Calculations on Ge₂SiAs₃ [C2/m] with r2SCAN+rVV10 shifted to the HSE06 gap yield a calculated onset above band gap of 0.38 eV, an onset of direct absorption at 10 per μm of 2.29 eV, a direct absorption at 589 nm of 6.1 per μm and an efficiency of an ideal solar cell 0.5 μm thick by direct absorption of 21.9 %. With r2SCAN+rVV10 shifted to the HSE06 gap, we obtain for Li2CaThTe4 [P2/m] a calculated onset above band gap of 0.87 eV, an onset of direct absorption at 10 per μm of 2.71 eV, a direct absorption at 589 nm of 0.27 per μm and an efficiency of an ideal solar cell 0.5 μm thick by direct absorption of 11.3 %. With r2SCAN shifted to the HSE06 gap, we obtain for Cs₂YPu₃O₁₂ [C2/m] a calculated onset above band gap of 0.10 eV, an onset of direct absorption at 10 per μm of 2.43 eV, a direct absorption at 589 nm of 0.00 per μm and an efficiency of an ideal solar cell 0.5 μm thick by direct absorption of 15.8 %. Calculations on Cs₄KCuO₂S [P4/mmm] with r2SCAN+rVV10 shifted to the HSE06 gap yield a calculated onset above band gap of 0.63 eV, an onset of direct absorption at 10 per μm of 3.86 eV, a direct absorption at 589 nm of 0.00 per μm and an efficiency of an ideal solar cell 0.5 μm thick by direct absorption of 2.9 %. Calculations on Ca₂YAgTe₄ [P2/m] with r2SCAN shifted to the HSE06 gap with spin–orbit coupling yield a calculated onset above band gap of 1.16 eV, an onset of direct absorption at 10 per μm of 2.66 eV, a direct absorption at 589 nm of 0.66 per μm and an efficiency of an ideal solar cell 0.5 μm thick by direct absorption of 12.5 %. With r2SCAN+rVV10 shifted to the HSE06 gap, we obtain for allochalcoselite (PbCu₆O₂(SeO₃)₂Cl₅) a calculated onset above band gap of 0.07 eV, an onset of direct absorption at 10 per μm of 3.10 eV, a direct absorption at 589 nm of 0.00 per μm and an efficiency of an ideal solar cell 0.5 μm thick by direct absorption of 12.6 %. With r2SCAN+rVV10 shifted to the HSE06 gap, we obtain for Rb₂TcIBr₅ [I4mm] a calculated onset above band gap of 0.22 eV, an onset of direct absorption at 10 per μm of 2.71 eV, a direct absorption at 589 nm of 0.00 per μm and an efficiency of an ideal solar cell 0.5 μm thick by direct absorption of 11.1 %. Calculations on ZnRuTaO6 [P42nm] with r2SCAN shifted to the HSE06 gap yield a calculated onset above band gap of 0.12 eV, an onset of direct absorption at 10 per μm of 2.69 eV, a direct absorption at 589 nm of 0.00 per μm and an efficiency of an ideal solar cell 0.5 μm thick by direct absorption of 16.5 %. Calculations on LaAc₂P₃ [Immm] with r2SCAN+rVV10 shifted to the HSE06 gap yield a calculated onset above band gap of 0.22 eV, an onset of direct absorption at 10 per μm of 0.88 eV, a direct absorption at 589 nm of 23 per μm and an efficiency of an ideal solar cell 0.5 μm thick by direct absorption of 9.1 %. With r2SCAN shifted to the HSE06 gap with spin–orbit coupling, we obtain for TlPb₂LaSe₄ [P2/m] a calculated onset above band gap of 0.34 eV, an onset of direct absorption at 10 per μm of 1.84 eV, a direct absorption at 589 nm of 17 per μm and an efficiency of an ideal solar cell 0.5 μm thick by direct absorption of 16.3 %. Calculations on MgMnO₃ [Pnma] with r2SCAN+U shifted to the HSE06 gap yield a calculated onset above band gap of 0.30 eV, an onset of direct absorption at 10 per μm of 2.98 eV, a direct absorption at 589 nm of 0.00 per μm and an efficiency of an ideal solar cell 0.5 μm thick by direct absorption of 6.6 %. Calculations on NaLi₃Pa₂Te₆ [C2/m] with r2SCAN+rVV10 shifted to the HSE06 gap yield a calculated onset above band gap of 0.06 eV, an onset of direct absorption at 10 per μm of 2.93 eV, a direct absorption at 589 nm of 0.63 per μm and an efficiency of an ideal solar cell 0.5 μm thick by direct absorption of 25.0 %. Calculations on ordered Sn₀.₅Ge₀.₅Te [R3̄m] with r2SCAN+rVV10 shifted to the HSE06 gap yield a calculated onset above band gap of 0.05 eV, an onset of direct absorption at 10 per μm of 0.83 eV, a direct absorption at 589 nm of 160 per μm and an efficiency of an ideal solar cell 0.5 μm thick by direct absorption of 11.2 %. With r2SCAN shifted to the HSE06 gap, we obtain for EuRuO4 [Pbcn] a calculated onset above band gap of 0.00 eV, an onset of direct absorption at 10 per μm of 2.52 eV, a direct absorption at 589 nm of 0.00 per μm and an efficiency of an ideal solar cell 0.5 μm thick by direct absorption of 12.2 %. Calculations on Rb₃NaCe₃Se₈ [R3̄m] with r2SCAN+rVV10 shifted to the HSE06 gap yield a calculated onset above band gap of 0.13 eV, an onset of direct absorption at 10 per μm of 2.14 eV, a direct absorption at 589 nm of 7.3 per μm and an efficiency of an ideal solar cell 0.5 μm thick by direct absorption of 26.7 %. With r2SCAN+rVV10 shifted to the HSE06 gap, we obtain for Tl4Ho3PuS8 [R-3m] (remark: 4f levels left out) a calculated onset above band gap of 0.74 eV, an onset of direct absorption at 10 per μm of 4.01 eV, a direct absorption at 589 nm of 0.00 per μm and an efficiency of an ideal solar cell 0.5 μm thick by direct absorption of 3.6 %.